DFT results

Sc<sub>2</sub>InTe<sub>4</sub> (scandium indium telluride) in Cmcm was studied in HSE06 hybrid DFT, where its calculated fundamental gap including spin–orbit effects equals 0.00 eV.

Within r2SCAN meta-GGA, V<sub>6</sub>InSb (vanadium indium antimonide) in Pm-3 is found to have a calculated fundamental gap including spin–orbit effects of 0.00 eV.

Within HSE06 hybrid DFT, RaRh<sub>4</sub>O<sub>8</sub> (radium rhodium oxide) in R-3m is found to have a calculated fundamental gap including spin–orbit effects of 0.00 eV.

Li<sub>4</sub>Pa<sub>3</sub>HfSe<sub>8</sub> (lithium protactinium hafnium selenide) in R-3m was studied in r2SCAN meta-GGA, where its calculated fundamental gap including spin–orbit effects equals 0.00 eV.

Within HSE06 hybrid DFT, a random alloy of Y<sub>6</sub>W<sub>0.25</sub>Te<sub>0.75</sub>O<sub>12</sub> in R-3 is found to have a calculated fundamental gap including spin–orbit effects of 4.53 eV.

Zr<sub>3</sub>Ti<sub>3</sub>Sn<sub>2</sub>Si (zirconium titanium tin silicide) in P-62m was studied in r2SCAN meta-GGA, where its calculated fundamental gap including spin–orbit effects equals 0.00 eV.

the Cr-Rh-Au compound CrRh<sub>2</sub>Au in P4/mmm was studied in r2SCAN meta-GGA, where its calculated fundamental gap including spin–orbit effects equals 0.00 eV.

Within HSE06 hybrid DFT, HfNiSi (hafnium nickel silicide) in P6<sub>3</sub>mc is found to have a calculated fundamental gap including spin–orbit effects of 0.00 eV.

Hf<sub>3</sub>Po<sub>2</sub> in I4/mmm was studied in r²SCAN+rVV10, where its calculated fundamental gap including spin–orbit effects equals 0.00 eV.

Y<sub>5</sub>Zn<sub>2</sub>Te<sub>2</sub> (yttrium zinc telluride) in Cmce was studied in r²SCAN+rVV10, where its calculated fundamental gap including spin–orbit effects equals 0.00 eV.

Within HSE06 hybrid DFT, ZrC<sub>53</sub> (zirconium carbide) in F-43m is found to have a calculated fundamental gap including spin–orbit effects of 3.32 eV, a crystal density of 3.80 g/cm3 and a formation energy ΔE<sub>cp</sub> relative to the most competing phases of 362 meV per atom.

Within HSE06 hybrid DFT, Y<sub>12</sub>AuNb<sub>3</sub>O<sub>28</sub> (yttrium gold niobium oxide) in P2 is found to have a calculated fundamental gap including spin–orbit effects of 2.96 eV, a crystal density of 5.71 g/cm3 and a formation energy ΔE<sub>cp</sub> relative to the most competing phases of 29 meV per atom.